NiGe2 [Cmce, no. 64] by r2SCAN meta-GGA => rms displacement of Ni along the a axis at 298 K 0.079 Å, u_rms(Ni) along b at 298 K 0.089 Å, root mean square atomic displacement (Ni, ∥ c, 298 K) 0.088 Å, rms displacement of Ge along the a axis at 298 K 0.086 Å, u_rms(Ge) along b at 298 K 0.081 Å, root mean square atomic displacement (Ge, ∥ c, 298 K) 0.081 Å
TiB [Pnma] by r2SCAN meta-GGA => rms displacement of Ti along the a axis at 298 K 0.051 Å, u_rms(Ti) along b at 298 K 0.052 Å, root mean square atomic displacement (Ti, ∥ c, 298 K) 0.051 Å, rms displacement of B along the a axis at 298 K 0.062 Å, u_rms(B) along b at 298 K 0.057 Å, root mean square atomic displacement (B, ∥ c, 298 K) 0.065 Å
Sr2La2O5 [Cmce, no. 64] by r2SCAN meta-GGA => rms displacement of O along the a axis at 298 K 0.093 Å, u_rms(O) along b at 298 K 0.106 Å, root mean square atomic displacement (O, ∥ c, 298 K) 0.101 Å
LiLuSiO4 [Pnma, no. 62] by r2SCAN meta-GGA => rms displacement of Li along the a axis at 298 K 0.150 Å, u_rms(Li) along b at 298 K 0.154 Å, root mean square atomic displacement (Li, ∥ c, 298 K) 0.161 Å, rms displacement of Lu along the a axis at 298 K 0.068 Å, u_rms(Lu) along b at 298 K 0.064 Å, root mean square atomic displacement (Lu, ∥ c, 298 K) 0.070 Å